- Sr3Al2As3P in #5: GGA-PBEsol electron effective mass m* 0.65 m0
- Ca3Mg2Cu2P4 in #164: r²SCAN electron effective mass m* 0.68 m0
- Sc2HfZrN2O4 in C2: r²SCAN electron effective mass m* 0.62 m0
- LaLuO3 in #10, superlattice period 1 + 1: HSE electron effective mass m* 0.51 m0
- Li3HfV2Se6 in #12: r²SCAN electron effective mass m* 29.00 m0
- Pb2CaB6O12 in R-3, -2.25% biaxial strain in the (0001) plane: GLLB-SC electron effective mass m* 1.99 m0
- Cs2SnGeCl2Br4 in #8, superlattice period 2 + 2: GGA-PBEsol (remark: doubtful: differences from other cells or methods may come from unequal k-meshes, smearings or other settings) electron effective mass m* 0.20 m0
- Tl2PbI3Cl in #8: MVS electron effective mass m* 0.60 m0
- Ce2AlVO6 in #14: r²SCAN+U electron effective mass m* 6.40 m0
- Li12UN6 in #148: r²SCAN electron effective mass m* 4.70 m0
- CaMgTe2 in Cmcm: r²SCAN electron effective mass m* 0.57 m0
- SrCaSn in P21/m: r²SCAN electron effective mass m* 0.26 m0